NbCrB2 (Amm2) was studied in DFT (r2SCAN), where its unscreened Drude plasma frequency ħω_p equals 4.57 eV, its lowest bare plasma energy over all polarisations equals 4.09 eV, its lowest plasmon energy equals 22.95 eV, its solar absorptance α_s (opaque) equals 43 %, its visible light transmittance of a 10 nm film equals 22 % and its hyperbolic bandwidth equals 0.00 eV.

Within PET-OMat-S (machine-learned potential), Hf2ZrIr6Pt3 (C2/m) ((001)-plane biaxial strain: +1.5%) is found to have a min. optical phonon freq. at Γ (imag. as negative) of 81.37 cm^-1.

Y3Si6N11 (P4bm) was studied in DFT (r2SCAN), where its powder SHG coefficient equals 3.36 pm/V, its maximum SHG coefficient d for parallel pump and harmonic polarizations equals 3.82 pm/V and its Miller δ equals 0.060 pm/V.

elpasolite Cs2LiEuCl6 was studied in r²SCAN+rVV10, where its (V_xx − V_yy)/V_zz at the Cl site equals 0.17, its magnitude of the Cl quadrupole coupling constant equals 8.36 MHz and its highest Cl NQR frequency equals 4.20 MHz.

Ca4MgAg5 (P4/mmm) was studied in DFT (r2SCAN), where its calcium 3d density of states at the Fermi energy per eV per calcium atom equals 0.73 and its silver 4d density of states at the Fermi energy per eV per silver atom equals 0.029.

K2IrBr6 (C2/m) was studied in r²SCAN+rVV10, where its magnetisation μ_0M equals 0.045 T and its spin polarization at E_F equals -99 %.

Within rev-vdW-DF2, Sn2Te5 (R3m) is found to have a formation energy per atom of -0.15 eV atom⁻¹.

RbPdRu2O8 (C2/m) was studied in DFT (r2SCAN), where its magnitude of the Ru quadrupole coupling constant equals 60.9 MHz and its highest Ru NQR frequency equals 17.4 MHz.

Within r²SCAN + SOC, C14H20N6NiS4 (P-1) is found to have a r2SCAN band gap with spin-orbit coupling of 1.24 eV.

Within r²SCAN+rVV10, Li3Pb2Cl7 (Cmc21) is found to have a calculated direct band gap with SOC of 3.36 eV.

Gd2Ni2In (Cmmm) was studied in DFT (r2SCAN), where its first-neighbor distance r(Ni–Ni) equals 2.42 angstrom, its nearest-neighbour Gd–Ni distance equals 2.84 angstrom and its nearest-neighbour Ni–In distance equals 2.84 angstrom.

Within DFT (r2SCAN), La2Ir4AlSi3 (P-4m2) is found to have a formation energy per atom of -1.09 eV atom⁻¹.

AgAlTeSe (I212121) was studied in r²SCAN+rVV10, where its nearest-neighbour Al–Se distance equals 2.41 angstrom, its nearest-neighbour Al–Te distance equals 2.60 angstrom and its nearest-neighbour Ag–Se distance equals 2.69 angstrom.

Within hybrid DFT (HSE06), MnZr2N3 (Immm) is found to have a calculated band gap E_g of 0.00 eV.

La3MgN (Cmmm) was studied in r²SCAN+rVV10, where its CIELAB lightness equals 80, its CIELAB a* equals 1, its colour coordinate b* equals 6 and its CIELAB chroma equals 6.

Within DFT (PBEsol), Zr2NbC2N (P-3m1) is found to have a volume per atom of 11.8 Å3/atom.

Within MS-B86bl, ZrCoGe (Pnma) is found to have a near-Fermi-level density of states (DOS, window half-width ≈ 0.4 eV) of 0.676 states/eV per atom.

Sr2Pt4GeSb3 (P-4m2) was studied in DFT (r2SCAN), where its maximum ρλ over the transport axes equals 31.1 ×10⁻¹⁶ Ω m².

1H-CaAlSi (P-6m2) was studied in DFT (r2SCAN), where its Ca-projected mean phonon frequency equals 159 cm^-1, its Al-projected mean phonon frequency equals 252 cm^-1 and its Si-projected mean phonon frequency equals 253 cm^-1.

Within DFT (r2SCAN), KCdAlTe3 (C2/c) is found to have a formation energy per atom of -0.83 eV atom⁻¹.

Within r²SCAN+rVV10, Y5Ge3C (P63/mcm) is found to have a ρ_calc of 5.57 g/cm³, a decomposition energy (negative if stable) of 31 meV per atom, an E_coh per atom of 5.51 eV atom⁻¹ and an electronic DOS g(E_F) of 0.70 per eV per atom.

Within r²SCAN+rVV10, ordered W0.75Mo0.25Se2 (P-6m2) (at T = 300 K) is found to have a median mean free path (MFP) of heat-conducting phonons of 140 nm, a median group velocity of heat-carrying phonons of 2.6 km s⁻¹ and a median phonon lifetime (heat-carrying modes) of 48 ps.

MnFeCo3Ni3 (Cccm) was studied in DFT (r2SCAN), where its net spin moment equals 1.70 Bohr magnetons per atom.

The (100) surface of MgZrSb (P4/nmm) (10.8 Å film) was studied in WC, where its work function φ equals 3.93 eV.